According to DFT (r2SCAN), Li2PbMgO4 in I-4m2 has an energy above hull of 11 meV/atom, a cohesive energy of 4.30 eV/atom, a density of 6.17 g/cm³ and a formation energy with spin-orbit coupling of -1.889 eV/atom.
According to DFT (r2SCAN), Sr2Pb2DyCu3O8 in P4/mmm, no. 123 (remark: 4f levels left out) has an energy above hull of 13 meV/atom, a density of 7.80 g/cm³, a net moment without 4f moments of 0.00 μB per formula unit and a formation energy with spin-orbit coupling of -1.904 eV/atom.
According to r²SCAN+rVV10, K3BiP2S8 in P212121 has an energy above hull of 0.0 meV/atom, a cohesive energy of 3.53 eV/atom, a density of 2.97 g/cm³ and a formation energy with spin-orbit coupling of -0.862 eV/atom.
At the DFT (r2SCAN) level, K2Pb(BO3)2 in R-3m shows an energy above hull of 35 meV/atom, a cohesive energy of 5.11 eV/atom, a density of 4.61 g/cm³ and a formation energy with spin-orbit coupling of -2.003 eV/atom.